ReAlSi (I4mm, #107) by r2SCAN+rVV10 -> volume of the conventional unit cell 80.40 Å³, number of formula units Z 2, volume per atom 13.40 Å³
Sr2CaPd6Pt3 (R-3m) by r2SCAN -> unit cell volume (hexagonal axes) 684.4 Å³, number of atoms in the cell 36
Pb6CdSnS8 (P2/m) by r2SCAN -> cell volume V 409.6 Å³, number of formula units Z 1, volume per atom 25.60 Å³
HfMo3V2N6 (P3m1, #156) by r2SCAN -> unit cell volume 118.0 Å³, number of formula units Z 1, volume per atom 9.836 Å³
Ag2CdSnS2Se2 (Aem2, #39) by r2SCAN -> conventional cell volume 849.2 Å³, number of formula units Z 4, volume per atom 26.54 Å³
CdGaSbTe (R3m, #160) by HSE06 -> conventional cell volume (hexagonal axes) 382.9 Å³, number of atoms in the cell 12
trigonal Mg3Bi2 by PBE+D3 -> cell volume (5 atoms) 137.8 Å³
W4Se5Te3 (P3m1, #156) by PBE+D3(BJ) -> cell volume V 257.3 Å³, number of atoms in the cell 12
LuTi3(BO3)4 (R32, #155) by r2SCAN -> unit cell volume (hexagonal axes) 613.2 Å³, number of formula units Z 3
Sc2RuSi2 (C2/m, #12) by r2SCAN -> volume of the unit cell (Z = 4) 343.0 Å³
c-BN by PET-MAD-S 1.6 (machine-learned potential) -> cell volume (8 atoms) 46.85 Å³
Hf2Ti2N4Br3Cl (Pm, #6) by SevenNet-0+D3(BJ) (machine-learned potential) -> unit-cell volume 227.2 Å³, number of formula units Z 1, volume per atom 18.94 Å³